DFT results

Within DFT (PBEsol), Mg₂Ag₂PdSn in No. 8 is found to have a density of states within about 0.4 eV of the Fermi level of 0.247 states/eV per atom and a highest zone-centre vibration of the computed cell of 256.1 cm⁻¹. CrPd₂ in No. 11 (+2.4% biaxial strain in the (001) plane) was studied in DFT (PBEsol), where its density of states within about 0.4 eV of the Fermi level equals 1.124 states/eV per atom, its largest spin moment on one atom equals 2.837 μB, its energy relative to the unstrained cell equals 10.00 meV/atom and its mean in-plane stress, positive in tension equals 4.446 GPa. Within SCAN+rVV10, Ag substituting for Mg in MgYAu2 in P63/mmc (1 in 8) is found to have a density of states within about 0.4 eV of the Fermi level of 0.491 states/eV per atom. A neutral Hf vacancy in Hf2TiNi4Ge4 in Immm (33-atom cell) was studied in optB88-vdW, where its density of states within about 0.4 eV of the Fermi level equals 0.560 states/eV per atom. A neutral Nb monovacancy (V_Nb) in TaNbCu₂Al₂ in No. 38 (36-atom cell) was studied in HSE06 hybrid DFT (remark: doubtful: the average over energy may be far from the value at the Fermi level itself, and can even change the other way), where its density of states within about 0.4 eV of the Fermi level equals 0.405 states/eV per atom. A15 Mo₃Ge was studied in MS-PBEl, where its density of states within about 0.4 eV of the Fermi level equals 0.494 states/eV per atom. Within r2SCAN meta-GGA, Hf₃TiO₂ in No. 12 (on the lattice of Hf3ZrO2) is found to have a density of states within about 0.4 eV of the Fermi level of 0.399 states/eV per atom. A neutral Sn interstitial (Snᵢ) in La₃Zn₂Sn₂ in No. 71 (35-atom cell) was studied in r²SCAN+SOC (remark: doubtful: a label or description may not fit the structure that was computed), where its density of states within about 0.4 eV of the Fermi level equals 0.675 states/eV per atom. Within BLYP, LiPdAu in No. 74 (1 + 1 superlattice) is found to have a density of states within about 0.4 eV of the Fermi level of 0.347 states/eV per atom. Within N12, a neutral Ta monovacancy (V_Ta) in TiTaRu₆ in No. 123 (32-atom cell) is found to have a density of states within about 0.4 eV of the Fermi level of 1.294 states/eV per atom. Ag2Ga3Al6 in R-3m was studied in DFT (PBEsol), where its density of states within about 0.4 eV of the Fermi level equals 0.351 states/eV per atom. TaW2SiMo2 in I4/mmm was studied in HSE06 hybrid DFT, where its density of states within about 0.4 eV of the Fermi level equals 0.528 states/eV per atom.